DFT results

Crystal  Space group  Method  Remark  Result
InGaAl5As7  Cm  PBE  -  volume of the unit cell 681.4 Å³; number of formula units Z 2
SrCa2TeN4  Pmn21  vdW-DF-cx  -  unit-cell volume 290.2 Å³; number of atoms in the cell 16; volume per atom 18.13 Å³
Ag2BiPS4  C2/m  PET-OMat-S+D3(BJ) (machine-learned potential)  -  unit cell volume (16 atoms) 307.0 Å³
RhPtO2  R-3m  MACE-MPA-0 (machine-learned potential)  -  unit cell volume (hexagonal axes) 148.4 Å³; number of formula units Z 3
Pb3ZnSeTe3  Amm2  PET-MAD-S 1.6 (machine-learned potential)  -  unit cell volume (16 atoms) 537.4 Å³
TlInSe2  I4/mcm  HSE06+D3  -  unit cell volume (Z = 4) 425.0 Å³
SrAg2GeS4  I-42m  HSE06  -  volume of the conventional unit cell (Z = 2) 364.2 Å³
CeCdCuO4  I4mm  r2SCAN  -  cell volume V (14 atoms) 175.5 Å³
MgHfPtZn  F-43m  r2SCAN  -  volume of the conventional unit cell 262.7 Å³; number of atoms in the cell 16; volume per atom 16.42 Å³
RbAuC2  P4/mmm  PBEsol  -  unit-cell volume (4 atoms) 103.0 Å³
NaMnCrF6  R3  PBE  -  unit-cell volume (hexagonal axes, Z = 3) 371.5 Å³
NaNCO  R3m  SevenNet-0 (machine-learned potential)  -  unit-cell volume (hexagonal axes, 12 atoms) 176.8 Å³
NpRu2Si2  I4/mmm  PBEsol  -  unit-cell volume 160.9 Å³; number of atoms in the cell 10
TiWSi4  F222  optB86b-vdW  -  cell volume V 331.5 Å³; number of atoms in the cell 24
TaWCN  Pmn21  MACE-MPA-0 (machine-learned potential)  doubtful: it relaxed to a cell whose proportions differ from the given one's by over 8%  unit cell volume 84.04 Å³; number of atoms in the cell 8
NbIrSn  F-43m  r2SCAN  -  cell volume V (12 atoms) 238.6 Å³
Ni5Rh4  I4/mmm  r2SCAN  -  volume of the conventional unit cell 220.3 Å³; number of formula units Z 2
Pb6S3SeTe2  P2/m  PET-OMat-S (machine-learned potential)  -  volume of the unit cell 364.1 Å³; number of formula units Z 1
NaAcS2  R-3m  HSEsol  -  conventional cell volume (hexagonal axes) 320.5 Å³; number of atoms in the cell 12
Co2Ni3Ag  P4/mmm  r2SCAN  -  cell volume V 70.57 Å³; number of formula units Z 1
monoclinic Li2ZrO3  C2/c  PBE  -  volume of the unit cell (Z = 4) 250.4 Å³
TiCoNiSi6  I4mm  PET-OMat-S (machine-learned potential)  -  cell volume (18 atoms) 256.4 Å³
NaSrP  P-62m  LAK  -  unit cell volume 228.5 Å³; number of atoms in the cell 9
chalcopyrite-type ZnGeP2  -  r2SCAN+rVV10  -  unit-cell volume (16 atoms) 315.4 Å³
Zr2S  P-3m1  r2SCAN  -  cell volume (3 atoms) 60.98 Å³
CaHfNb2B8  Immm  PBEsol  -  conventional cell volume (24 atoms) 233.0 Å³
Si2Bi2Se  P21/m  r2SCAN+rVV10  -  unit cell volume 1652 Å³; number of atoms in the cell 60
AlSbO3  R-3  PBE  -  volume of the conventional unit cell (hexagonal axes) 499.2 Å³; number of atoms in the cell 30
AlB2-type ZrB2  -  PET-OMat-S (machine-learned potential)  -  unit cell volume (Z = 1) 30.89 Å³
Rb4HCl3  Cmmm  r2SCAN  -  unit cell volume (Z = 2) 551.7 Å³
MgZn3O4  Pmn21  r2SCAN  -  unit-cell volume 189.0 Å³; number of atoms in the cell 16
TiSi  C2/c  SevenNet-0 (machine-learned potential)  -  conventional cell volume 118.3 Å³; number of formula units Z 4; volume per atom 14.79 Å³